When Sn2WSe4Te2 [P3m1] is calculated with rev-vdW-DF2, the E_f is -0.1 eV per atom.
We ran r2SCAN+U shifted to the HSE06 gap on Ca2Fe(PO4)2·2H2O [P-1] and found that its refractive index n (λ → ∞) is 1.68, its electronic dielectric constant is 2.81, its real part of the complex refractive index at 589 nm is 1.69, its long-wavelength birefringence is 0.025, its optical birefringence at 589 nm is 0.026 and its V-number is 66.
When a sheet of Sn2PtSe6 [P-31m] (4 layers) is calculated with LDA, the theoretical bandgap is 1.0 eV.
We ran r2SCAN on SrPd [Pnma] and found that its DOS at E_F is 0.17 per eV per atom.
When MoTe2 [P-6m2] is calculated with r2SCAN+SOC (remark: The undoped crystal's own electrons and holes change the coefficient by 10 μV/K or more up to 10¹⁹ per cm³ at 900 K, and the second set's often at heavier doping and lower temperature too. Those values hang on the gap, and on giving electrons and holes the same relaxation time. r2SCAN usually makes a gap too narrow. HSE06 gives these bands a gap of 1.25 eV), the intrinsic Seebeck coefficient along the a axis at 600 K is -112 uV/K, the intrinsic Seebeck coefficient along the a axis at 900 K is -88 uV/K, the c-axis Seebeck coefficient α_c (undoped, T = 600 K) is -805 uV/K and the c-axis Seebeck coefficient α_c (undoped, T = 900 K) is -593 uV/K.
When C20H20F6PS12 [P1] is calculated with r2SCAN+rVV10, the volume-normalized absorption cross section of a small nanosphere in water (400–700 nm) is 3.5 μm²/μm³ and the volume-normalized absorption cross section of a small nanosphere in water (700–1350 nm) is 2.3 μm²/μm³.
When Ti3W3C4 [P3m1] is calculated with MACE-MPA-0 (machine-learned potential), the volume is 12 Å^3/atom.
We ran r2SCAN on CsNaMoO4·2H2O [P212121] and found that its E_f is -1.7 eV per atom.
When Sr5Nb4O15 [P-3m1] is calculated with r2SCAN, the calculated density is 5.45 g/cc, the E_hull (compound itself excluded from the hull) is 15 meV per atom and the cohesive energy (E_coh) is 6.42 eV per atom. When Sr5Nb4O15 (phase not stated) is measured, the density is 5.49 g/cm³ (from XRD lattice parameters).
When hexagonal Zr(10-11) on a cubic MgAl2O4(110) substrate, lattice match 2 is calculated with r2SCAN+rVV10, the smallest cross-interface atomic separation is 2.16 angstrom and the interface dipole is 0.681 eV.
We ran r2SCAN+U on gadolinite (Y2Be2FeSi2O10) and found that its √⟨u_a²⟩ of Fe at 298 K is 0.067 angstrom, its b-axis RMS displacement of Fe at 298 K is 0.076 angstrom, its Fe c-axis RMS displacement at 298 K is 0.063 angstrom, its √⟨u_a²⟩ of Si at 298 K is 0.056 angstrom, its b-axis RMS displacement of Si at 298 K is 0.057 angstrom and its Si c-axis RMS displacement at 298 K is 0.055 angstrom.
We ran r2SCAN+rVV10 with HSE06 band edges on a native Bi interstitial (Bi_i) in rhombohedral Bi2Se3 (defect formation energy minimized over growth conditions) (remark: further charges may be stable) and found that its formation energy with the Fermi level at midgap is 0.46 eV.